{"formula": "Sc2ZrTiP4", "sg": "P2/m", "xc": "r²SCAN", "principal component of the electric field gradient at the zirconium site [×10²¹ V/m²]": -1.32, "EFG asymmetry (Zr)": 0.49, "absolute value of eQV_zz/h at the zirconium nucleus [MHz]": 5.63, "max. NQR freq. (Zr) [MHz]": 1.62, "principal component of the electric field gradient at the titanium site [×10²¹ V/m²]": -0.82, "EFG asymmetry (Ti)": 0.42}
{"formula": "SrPb2I6", "sg": "C2/m", "xc": "r²SCAN+rVV10", "principal component of the electric field gradient at the strontium site [×10²¹ V/m²]": 0.88, "EFG asymmetry (Sr)": 0.33, "absolute value of eQV_zz/h at the strontium nucleus [MHz]": 6.49, "max. NQR freq. (Sr) [MHz]": 1.07, "principal component of the electric field gradient at the lead site [×10²¹ V/m²]": 1.85, "EFG asymmetry (Pb)": 0.05}